DFT results

compound  symmetry  theory  result
C₅H₉N₃  P2₁/c, monoclinic  r²SCAN+rVV10  energy above the hull (EAH) 167 meV/atom; cohesive energy Ec 4.44 eV atom⁻¹; calculated density 1.48 g/cm3
Ag₂IrF₆  C2/m, monoclinic  r2SCAN meta-GGA  energy above the hull (EAH) 0.0 meV/atom; cohesive energy Ec 3.51 eV atom⁻¹; calculated density 6.53 g/cm3; spin-orbit-corrected formation energy per atom -1.516 eV atom⁻¹
CeZn₃As₃  Ama2, orthorhombic  r2SCAN meta-GGA  energy above the hull (EAH) 0.0 meV/atom; cohesive energy Ec 3.12 eV atom⁻¹; calculated density 6.04 g/cm3
Cm₆WO₁₂  R-3, rhombohedral  r2SCAN meta-GGA  energy above the hull (EAH) 0.0 meV/atom; cohesive energy Ec 6.75 eV atom⁻¹; calculated density 10.96 g/cm3; total magnetic moment 0.00 μB per formula unit; spin-orbit-corrected formation energy per atom -3.315 eV atom⁻¹
Rb₃BaPu₂O₉  Cm, monoclinic  r²SCAN+U  energy above the hull (EAH) 71 meV/atom; calculated density 6.39 g/cm3
CeInSn2Br8  P2/m  r²SCAN+U  energy above the hull (EAH) 55 meV/atom; calculated density 4.18 g/cm3
Y3PuS6  P21/m  r2SCAN meta-GGA  energy above the hull (EAH) 3 meV/atom; cohesive energy Ec 5.68 eV atom⁻¹; calculated density 4.95 g/cm3; spin-orbit-corrected formation energy per atom -2.335 eV atom⁻¹
RbLuPo₂  R-3m, rhombohedral  r²SCAN+rVV10  energy above the hull (EAH) 0.0 meV/atom; cohesive energy Ec 3.86 eV atom⁻¹; calculated density 7.41 g/cm3; spin-orbit-corrected formation energy per atom -1.176 eV atom⁻¹
BaZnTe₂O₇  Ama2, orthorhombic  r2SCAN meta-GGA  energy above the hull (EAH) 0.0 meV/atom; cohesive energy Ec 4.24 eV atom⁻¹; calculated density 6.03 g/cm3; spin-orbit-corrected formation energy per atom -1.687 eV atom⁻¹
K2TaF7  P21/c  r2SCAN meta-GGA  energy above the hull (EAH) 0.0 meV/atom; cohesive energy Ec 5.05 eV atom⁻¹; calculated density 4.18 g/cm3; spin-orbit-corrected formation energy per atom -3.471 eV atom⁻¹
SrRh2O4  Pnma  r2SCAN meta-GGA  energy above the hull (EAH) 0.0 meV/atom; cohesive energy Ec 5.04 eV atom⁻¹; calculated density 7.38 g/cm3
Ag₃Ni₂F₇  I4/mmm, tetragonal  r²SCAN+U  energy above the hull (EAH) 32 meV/atom; calculated density 6.14 g/cm3
BaMg2(PO4)2  R-3  r2SCAN meta-GGA  energy above the hull (EAH) 0.0 meV/atom; cohesive energy Ec 5.66 eV atom⁻¹; calculated density 3.97 g/cm3
CsOsCl₆  R-3m, rhombohedral  r²SCAN+rVV10  energy above the hull (EAH) 24 meV/atom; cohesive energy Ec 3.33 eV atom⁻¹; calculated density 3.93 g/cm3; spin-orbit-corrected formation energy per atom -1.176 eV atom⁻¹
NaFe2(HPO4)(PO4)  P-1  r²SCAN+U  energy above the hull (EAH) 22 meV/atom; calculated density 2.94 g/cm3
KScSe₂  R-3m, rhombohedral  r²SCAN+rVV10  energy above the hull (EAH) 0.0 meV/atom; cohesive energy Ec 4.53 eV atom⁻¹; calculated density 3.91 g/cm3
TlSrTiBr₆  Cc, monoclinic  r²SCAN+U+rVV10  energy above the hull (EAH) 36 meV/atom; calculated density 4.96 g/cm3; spin-orbit-corrected formation energy per atom -1.605 eV atom⁻¹
KZnNpO₅  C2/c, monoclinic  r2SCAN meta-GGA  energy above the hull (EAH) 101 meV/atom; cohesive energy Ec 4.91 eV atom⁻¹; calculated density 5.53 g/cm3; spin-orbit-corrected formation energy per atom -2.349 eV atom⁻¹
MnSc2Se2S2  Cm  r2SCAN meta-GGA  energy above the hull (EAH) 32 meV/atom; cohesive energy Ec 4.94 eV atom⁻¹; calculated density 4.03 g/cm3
TlSrInCl₆  P-31c, trigonal  r²SCAN+rVV10  energy above the hull (EAH) 53 meV/atom; cohesive energy Ec 3.51 eV atom⁻¹; calculated density 3.65 g/cm3; spin-orbit-corrected formation energy per atom -1.838 eV atom⁻¹
Y(TeO₃)Br  Pnma, orthorhombic  r2SCAN meta-GGA  energy above the hull (EAH) 0.0 meV/atom; cohesive energy Ec 4.95 eV atom⁻¹; calculated density 4.68 g/cm3; spin-orbit-corrected formation energy per atom -2.234 eV atom⁻¹
C₁₅H₁₁NO₄  P-1, triclinic  r²SCAN+rVV10  energy above the hull (EAH) 184 meV/atom; cohesive energy Ec 5.36 eV atom⁻¹; calculated density 1.56 g/cm3
Rb4NpPu3O8  R-3m  r2SCAN meta-GGA  energy above the hull (EAH) 42 meV/atom; cohesive energy Ec 5.16 eV atom⁻¹; calculated density 8.06 g/cm3; spin-orbit-corrected formation energy per atom -2.646 eV atom⁻¹
KAc₂Cl₇  R-3m, rhombohedral  r²SCAN+rVV10  energy above the hull (EAH) 93 meV/atom; cohesive energy Ec 4.53 eV atom⁻¹; calculated density 3.91 g/cm3; spin-orbit-corrected formation energy per atom -2.751 eV atom⁻¹